Simulation summary

monoclinic W4MnSi2 (space group #15) by r2SCAN -> total magnetic moment 0.25 μB per formula unit
tetragonal Ba2MnTaO6 (space group #131) by r2SCAN -> total magnetic moment 4.0 μB per formula unit
cubic CaPbCrNbO6 (space group #216) by PBE0 (remark: another spin order may be lower) -> total magnetic moment 3.0 μB per formula unit
orthorhombic CrPd4Pt (space group #47) by r2SCAN -> total magnetic moment 0.00 μB per formula unit
hexagonal VReSe4 (space group #187) by r2SCAN (remark: another spin order may be lower) -> total magnetic moment 1.57 μB per formula unit
CaZr2ON2 (space group I4/mmm) by r2SCAN -> total magnetic moment 0.00 μB per formula unit
orthorhombic Ba4Ag4ZnCoO4Se4 (space group #65) by r2SCAN (remark: another spin order may be lower) -> total magnetic moment 3.00 μB per formula unit
rock-salt LaN (space group Fm-3m) by r2SCAN+rVV10 -> total magnetic moment 0.00 μB per formula unit
orthorhombic RuNiAg (space group #42) by r2SCAN (remark: another spin order may be lower) -> total magnetic moment 2.16 μB per formula unit
tetragonal Sc2In3 (space group #83) by r2SCAN (remark: the magnetic order is undecided) -> total magnetic moment 0.33 μB per formula unit
Ta10W6PdSe2 (space group I4/mmm) by r2SCAN -> total magnetic moment 0.00 μB per formula unit
PdSn2 (space group Fm-3m) by PBE -> total magnetic moment 0.00 μB per formula unit
monoclinic Al2TiV2O10 (space group #11) by r2SCAN+U -> total magnetic moment 0.00 μB per formula unit
monoclinic ErPd3Ge2 (space group #12) by r2SCAN (remark: 4f moments left out) -> total magnetic moment 0.00 μB per formula unit
orthorhombic UIrSi2 (space group #71) by PBEsol+SOC (remark: doubtful; another spin order may be lower) -> total magnetic moment 1.05 μB per formula unit
PrVO4 (space group I41/amd) by r2SCAN (remark: 4f moments left out) -> total magnetic moment 0.00 μB per formula unit
tetragonal Cs4Sb2IBr2Cl9 (space group #123) by HSEsol -> total magnetic moment 0.00 μB per formula unit
trigonal SnTaVS6 (space group #163) by HSE06+D3(BJ) (remark: another spin order may be lower) -> total magnetic moment 2.00 μB per formula unit
Y4GeTe3 (space group Cmmm) by r2SCAN+rVV10 -> total magnetic moment 0.00 μB per formula unit
ilmenite-type ZnTiO3 by r2SCAN+rVV10 -> total magnetic moment 0.00 μB per formula unit
LiNbMoO6 (space group P-421m) by r2SCAN+rVV10 -> total magnetic moment 0.00 μB per formula unit
cubic Sc4Ru7Ge6 (space group #229) by r2SCAN -> total magnetic moment 0.00 μB per formula unit
monoclinic Sr2Ag(BO3)2 (space group #12) by r2SCAN -> total magnetic moment 0.00 μB per formula unit
tetragonal RuCoNiAl (space group #119) by r2SCAN (remark: another spin order may be lower) -> total magnetic moment 3.52 μB per formula unit
orthorhombic HgGeS (space group #59) by r2SCAN+rVV10 -> total magnetic moment 0.00 μB per formula unit
tetragonal Rb2TaNbO6 (space group #99) by r2SCAN -> total magnetic moment 0.00 μB per formula unit
trigonal LiBiMnF6 (space group #163) by r2SCAN+U -> total magnetic moment 0.00 μB per formula unit
trigonal Ag2MnSiO4 (space group #164) by PBE+D3(BJ) (remark: another spin order may be lower) -> total magnetic moment 2.75 μB per formula unit
orthorhombic CsRbSn2P2 (space group #26) by r2SCAN -> total magnetic moment 0.00 μB per formula unit
rhombohedral Cs4RbBr5 (space group #166) by r2SCAN+rVV10 -> total magnetic moment 0.00 μB per formula unit
tetragonal Sc2Ti5Al13 (space group #123) by r2SCAN (remark: the magnetic order is undecided) -> total magnetic moment 0.00 μB per formula unit
AgCoI4 (space group C2) by optB88-vdW -> total magnetic moment 0.00 μB per formula unit